HSE06+D3(BJ) predicts that CCl3F3Ge [C2/m] (constrained to the CCl3F3Si lattice) (remark: doubtful) has a conduction-band effective mass of 2.08 m0.

r2SCAN predicts that HgZnSi2P4 [I-4] (remark: doubtful) has a conduction-band effective mass of 0.31 m0.

r2SCAN predicts that BaSnZrTiO6 [P4mm] (-1.5% (001) biaxial strain) has a conduction-band effective mass of 0.88 m0.

WC predicts that CaLaAgSe3 [P21/m] has a conduction-band effective mass of 0.50 m0.

r²SCAN+rVV10 gives Pb4MnS5 [I4] a conduction-band effective mass of 0.29 m0.

r²SCAN+rVV10 gives Rb3Tb3ZrS8 [R-3m] a conduction-band effective mass of 0.73 m0.

r²SCAN+rVV10 gives Ca(OH)Cl·4H2O [P-1] a conduction-band effective mass of 0.51 m0.

mTASK gives Li2Lu2Pd2SnSi [R3m] a conduction-band effective mass of 0.38 m0.

r2SCAN predicts that Zn2V2O7 [P-1] has a conduction-band effective mass of 6.60 m0.

r²SCAN+rVV10 gives TlPuCl5 [C2/c] a conduction-band effective mass of 25.00 m0.

r²SCAN+rVV10 predicts that C6H10N4O4 [P-1] has a conduction-band effective mass of 4.30 m0.

r²SCAN+rVV10 predicts that C14H10BrN3 [Cc] has a conduction-band effective mass of 3.10 m0.

AM05 gives HfSn5Se12 [C2] a conduction-band effective mass of 0.57 m0.

r2SCAN gives K2TlSc3F12 [R-3m] a conduction-band effective mass of 7.70 m0.

MS1 gives C30H18 [P21/c] (remark: doubtful) a conduction-band effective mass of 2.67 m0.

PBEsol predicts that Y4GaScN6 [C2/m] has a conduction-band effective mass of 0.25 m0.